Calculated properties

* orthorhombic CoNi2Rh (space group Pmm2): r2SCAN net spin moment 1.1 μ_B/atom
* orthorhombic IrVZr (space group Amm2): r2SCAN net spin moment 0.0 μ_B/atom